Computed values

r²SCAN predicts that WRuAl₃ (I4mm) has a volume of the conventional unit cell (Z = 2) of 142.4 Å³.
PET-OMATPES (a learned potential that was trained on r2SCAN), at its own relaxed structure and not DFT's gives Heusler Rh₂MnSn (Fm-3m) a volume of the conventional unit cell of 245.6 Å³ and a number of formula units Z of 4.
SevenNet-0+D3(BJ) (machine-learned potential) predicts that Rb2MnF4 (I4/mmm) has a unit cell volume (14 atoms) of 255.0 Å³ and a volume per atom of 18.22 Å³.
SCAN+rVV10 gives LiGaS₂ (lithium thiogallate) (I-42d) a cell volume V (16 atoms) of 314.8 Å³.
rev-vdW-DF2 predicts that rutile-type molybdenum dioxide has a volume of the unit cell of 65.80 Å³ and a number of atoms in the cell of 6.
r²SCAN gives BaTi₅GaN₂ (P4/mmm) a volume of the conventional unit cell of 165.2 Å³ and a number of atoms in the cell of 9.
HSE06 gives Ruddlesden-Popper Ba₂ZrO₄ (I4/mmm) a unit-cell volume of 235.2 Å³ and a number of formula units Z of 2.
r2SCAN+rVV10 predicts that La5Al2Te2 (Cmce) has a cell volume V (36 atoms) of 1151 Å³.
r²SCAN gives TlCu₇O₄ (C2/m) a volume of the unit cell (Z = 2) of 348.4 Å³.
r2SCAN+D4 gives RaS (radium sulfide) (P6₃/mmc) a unit cell volume (Z = 2) of 140.9 Å³ and a volume per atom of 35.23 Å³.
LDA predicts that Sc₂InN₃ (I4/mmm) has a unit-cell volume (12 atoms) of 136.9 Å³.
r²SCAN gives SnSi₃ (P2/m) a conventional cell volume of 187.9 Å³ and a number of formula units Z of 2.
SevenNet-l3i5 (machine-learned potential) predicts that Mg₂SnGeO₆ (R3) has a unit cell volume (hexagonal axes) of 327.1 Å³ and a number of formula units Z of 3.
PBE+D3(BJ) predicts that 1T-SnSSe has a conventional cell volume (3 atoms) of 71.76 Å³ and a volume per atom of 23.92 Å³.
r2SCAN+rVV10 predicts that HgCdPCl (C2/m) has a unit cell volume of 385.1 Å³ and a number of atoms in the cell of 16.
r2SCAN+U gives CuVO₄ (C2/c) a unit cell volume of 298.1 Å³ and a number of atoms in the cell of 24.